First-principles data

According to r2SCAN+rVV10, C15H15F3N4O2 in P-1 has a hole mass (at 17° from [011]) of 1.4 m_e and a hole mass (at 9° from [01−1]) of 3.6 m_e.